With DFT-r2SCAN, we obtain for CaScMg2 (No. 123) a reflectivity at 450 nm of 54 %, a reflectivity at 550 nm of 53 %, a reflectivity at 633 nm of 50 % and a reflectivity at 650 nm of 50 %. Calculations on WNiPt (No. 44) with DFT-r2SCAN yield a reflectivity at 450 nm of 58 %, a reflectivity at 550 nm of 58 %, a reflectivity at 633 nm of 59 % and a reflectivity at 650 nm of 59 %. With DFT-r2SCAN, we obtain for Ca2MgPd2 (Immm) a reflectivity at 450 nm of 48 %, a reflectivity at 550 nm of 52 %, a reflectivity at 633 nm of 65 % and a reflectivity at 650 nm of 66 %. With DFT-r2SCAN, we obtain for Zr4MoC5 (No. 166) a reflectivity at 450 nm of 41 %, a reflectivity at 550 nm of 40 %, a reflectivity at 633 nm of 44 % and a reflectivity at 650 nm of 44 %. With DFT-r2SCAN, we obtain for Y2Co2Al (No. 71) a reflectivity at 450 nm of 51 %, a reflectivity at 550 nm of 51 %, a reflectivity at 633 nm of 55 % and a reflectivity at 650 nm of 55 %. With DFT-r2SCAN, we obtain for La2Mg15Al2 (No. 166) a reflectivity at 450 nm of 71 %, a reflectivity at 550 nm of 74 %, a reflectivity at 633 nm of 76 % and a reflectivity at 650 nm of 76 %. Calculations on NbPdP2 (No. 62) with DFT-r2SCAN yield a reflectivity at 450 nm of 47 %, a reflectivity at 550 nm of 48 %, a reflectivity at 633 nm of 51 % and a reflectivity at 650 nm of 52 %. With DFT-r2SCAN, we obtain for YHfRh (No. 62) a reflectivity at 450 nm of 45 %, a reflectivity at 550 nm of 44 %, a reflectivity at 633 nm of 50 % and a reflectivity at 650 nm of 50 %.